Computed values

With DFT-LDA, we obtain for NiGaSn (F-43m) a volume of the conventional unit cell of 197.8 Å³ and a number of formula units Z of 4.

With r2SCAN meta-GGA, we obtain for orthorhombic InBNP (Pmc2₁) a volume of the conventional unit cell of 110.4 Å³ and a number of formula units Z of 2.

Calculations on monoclinic Ag₈SbP₂ (C2/m) with DFT (PBEsol) yield a volume of the conventional unit cell (Z = 2) of 396.9 Å³.

Calculations on NH4(HBr)Br (Imm2) with r2SCAN+rVV10 yield a volume of the conventional unit cell of 250.4 Å³, a number of atoms in the cell of 16 and a volume per atom of 15.65 Å³.

Calculations on monoclinic LaCd₃Bi₃ intermetallic (Cm) with r2SCAN meta-GGA yield a volume of the conventional unit cell (14 atoms) of 461.0 Å³.

With EAM (force field), we obtain for tetragonal MgPdAu₆ intermetallic (I4/mmm) a volume of the conventional unit cell of 272.4 Å³, a number of formula units Z of 2 and a volume per atom of 17.03 Å³.

Calculations on Rh5Ni (Cmmm) with HSEsol yield a volume of the conventional unit cell of 153.1 Å³ and a number of formula units Z of 2.

Calculations on cubic lithium palladium hydride Li₆PdH₈ (Fm3̄m) with r2SCAN meta-GGA yield a volume of the conventional unit cell (60 atoms) of 517.8 Å³.

With DFT (PBEsol), we obtain for tetragonal PtMn intermetallic (P4/mmm) a volume of the conventional unit cell of 27.80 Å³ and a number of atoms in the cell of 2.

Calculations on SrGaTaSe5 (C2/c) with TM yield a volume of the conventional unit cell of 836.8 Å³ and a number of formula units Z of 4.

With HSE06+D3, we obtain for monoclinic Ga₃TeSeS (Cm) a volume of the conventional unit cell (Z = 4) of 635.3 Å³ and a volume per atom of 26.47 Å³.

With r2SCAN meta-GGA, we obtain for W2Ru6Al3Ga (I4mm) a volume of the conventional unit cell (24 atoms) of 332.0 Å³ and a volume per atom of 13.83 Å³.

With vdW-DF2, we obtain for trigonal Cs₃RbK₂BiAs (P3m1) a volume of the conventional unit cell of 415.4 Å³ and a number of atoms in the cell of 8.

With PET-MAD-S 1.6 (machine-learned potential), we obtain for tetragonal strontium lead selenide SrPbSe₂ (P4/mmm) a volume of the conventional unit cell (Z = 1) of 120.5 Å³ and a volume per atom of 30.12 Å³.

Calculations on tetragonal rubidium manganese fluoride Rb₂MnF₄ (I4/mmm) with r2SCAN+rVV10 (remark: not the ground state) yield a volume of the conventional unit cell (Z = 2) of 242.5 Å³ and a volume per atom of 17.32 Å³.

With r2SCAN meta-GGA, we obtain for monoclinic PtI₂Br (C2/c) a volume of the conventional unit cell of 1067 Å³, a number of atoms in the cell of 32 and a volume per atom of 33.33 Å³.